Sr2IrCd2 (space group C2/m)
functional: MACE-MPA-0 (machine-learned potential)
cell volume V (Z = 4): 582.2 Å³
volume per atom: 29.11 Å³

Ti2NiSi6 (space group I4/mmm, No. 139)
functional: PBEsol
cell volume V (18 atoms): 269.3 Å³

AlCu (space group C2/m)
functional: PBEsol
cell volume V: 210.7 Å³
number of formula units Z: 8

Pb3Sn2Se4S (space group Cm, No. 8)
functional: r2SCAN
cell volume V: 567.1 Å³
number of atoms in the cell: 20
volume per atom: 28.36 Å³

Au2CrO2 (space group P-3m1, No. 164)
functional: r2SCAN
cell volume V (5 atoms): 65.39 Å³

Sr2AgF7 (space group P-1)
functional: r2SCAN
cell volume V: 574.0 Å³
number of atoms in the cell: 40

Ru2TaSn (space group I4/mmm, No. 139)
functional: r2SCAN
cell volume V (Z = 2): 128.5 Å³

C5H12N2O (space group P2_1/c, No. 14)
functional: r2SCAN+rVV10
cell volume V: 624.0 Å³
number of atoms in the cell: 80

Lu8Zr2V2Mo3Fe15 (space group R-3m, No. 166)
functional: r2SCAN
cell volume V (hexagonal axes): 1465 Å³
number of formula units Z: 3

NaCu6Sn2 (space group P4/mmm, No. 123)
functional: r2SCAN
cell volume V: 152.8 Å³
number of formula units Z: 1

MgMnBi2S4Br2 (space group C2/m, No. 12)
functional: PBEsol
remark: not the ground state
cell volume V: 455.4 Å³
number of atoms in the cell: 20

K2SeI2Br4 (space group I4/m)
functional: r2SCAN+rVV10
cell volume V (Z = 2): 600.3 Å³

CsTa(PO4)2 (space group P-3, No. 147)
functional: r2SCAN
cell volume V: 201.2 Å³
number of atoms in the cell: 12
volume per atom: 16.77 Å³

K3LaTe6 (space group R-3c)
functional: r2SCAN+rVV10
cell volume V (hexagonal axes, 60 atoms): 2345 Å³

PtZnSn (space group Pnma, No. 62)
functional: r2SCAN+rVV10
cell volume V (Z = 4): 210.0 Å³
volume per atom: 17.50 Å³

TiAsTe (space group Immm, No. 71)
functional: r2SCAN+rVV10
cell volume V: 240.5 Å³
number of atoms in the cell: 12